EuVO4 [I41/amd]
functional: r²SCAN
total spin moment per formula unit: 6.0 μB